DFT results

α-NiS (P6₃/mmc, hexagonal) was studied in RPBE, where its volume of the unit cell equals 55.37 Å³ and its number of formula units Z equals 2.
Within PET-OMat-S (machine-learned potential), Ag3CuSn4 (P-3m1) is found to have a volume of the conventional unit cell (Z = 1) of 184.1 Å³ and a volume per atom of 23.01 Å³.
TaNbO5 (Pm) was studied in DFT-PBEsol, where its unit cell volume equals 96.38 Å³ and its number of formula units Z equals 1.
triclinic Zr₂SnS₅Te (P1, triclinic) was studied in DFT (LDA), where its unit cell volume (9 atoms) equals 210.1 Å³ and its volume per atom equals 23.34 Å³.
La2YFe3Si6 (C2/m) was studied in vdW-DF3-opt1, where its unit cell volume equals 415.1 Å³ and its number of atoms in the cell equals 24.
Within DFT (LDA), tetragonal TaHfC₂ (P4/mmm, tetragonal) is found to have a volume of the conventional unit cell (Z = 1) of 45.21 Å³ and a volume per atom of 11.30 Å³.
Within rev-vdW-DF2, tetragonal Zr₂PdIn (P4/mmm, tetragonal) is found to have a unit-cell volume (Z = 1) of 80.08 Å³.
Within PBE+D3(BJ), Sn2PtS2Se4 (Cm) is found to have a unit cell volume of 411.9 Å³ and a number of atoms in the cell of 18.
Within r2SCAN+rVV10, cubic Rb₂NaGdH₆ (Fm3̄m, cubic) is found to have a cell volume (Z = 4) of 735.2 Å³ and a volume per atom of 18.38 Å³.
Within DFT-r2SCAN, hexagonal Hf₂AsP (P6₃/mmc, hexagonal) is found to have a volume of the conventional unit cell of 151.7 Å³ and a number of atoms in the cell of 8.
orthorhombic K₂SbO₂(PO₄) (Pnma, orthorhombic) was studied in DFT-r2SCAN, where its volume of the unit cell equals 614.0 Å³ and its number of formula units Z equals 4.
FeB-type HfSi (Pnma, orthorhombic) was studied in DFT-r2SCAN, where its volume of the conventional unit cell equals 135.4 Å³, its number of atoms in the cell equals 8 and its volume per atom equals 16.92 Å³.
Y3InO (Pm-3m) was studied in HISS, where its cell volume V equals 108.2 Å³ and its number of atoms in the cell equals 5.
Within r2SCAN+rVV10, Sn4SbTe2Se (P2/m) is found to have a cell volume of 234.8 Å³, a number of formula units Z of 1 and a volume per atom of 29.35 Å³.
orthorhombic TaSi (Cmmm, orthorhombic) was studied in LAK, where its cell volume (4 atoms) equals 63.69 Å³.
trigonal Ti₃VSe₈ (P3̄m1, trigonal) was studied in r2SCAN+rVV10, where its volume of the unit cell (12 atoms) equals 260.4 Å³ and its volume per atom equals 21.70 Å³.
Within GFN1-xTB (tight binding), rhombohedral Al₇P₂As₃Sb₂ (R3m, rhombohedral) is found to have a conventional cell volume (hexagonal axes) of 943.3 Å³ and a number of atoms in the cell of 42.
Within optB88-vdW, filled skutterudite LaFe₄Sb₁₂ is found to have a unit-cell volume of 780.3 Å³ and a number of formula units Z of 2.
tetragonal Co₈Sn (I4/mmm, tetragonal) was studied in DFT-PBEsol, where its conventional cell volume (Z = 2) equals 203.4 Å³.
cubic GeI₄ (P4̄3m, cubic) was studied in r2SCAN+D3(BJ) (remark: doubtful), where its unit cell volume (Z = 1) equals 226.1 Å³.
monoclinic Sr₂UCu₂S₅ (C2/m, monoclinic) was studied in DFT-PBEsol, where its unit cell volume (20 atoms) equals 412.9 Å³ and its volume per atom equals 20.64 Å³.
Within DFT-PBEsol, rhombohedral Sc₂In₃Al₂N₇ (R3m, rhombohedral) is found to have a unit cell volume (hexagonal axes, Z = 3) of 461.1 Å³.
monoclinic TiNi₂Al₅ (P2/m, monoclinic) was studied in DFT-r2SCAN, where its unit cell volume (Z = 1) equals 112.0 Å³.
triclinic C₁₂H₁₄ClN₄O₇Re (P1̄, triclinic) was studied in r2SCAN+rVV10, where its volume of the unit cell (Z = 2) equals 822.1 Å³.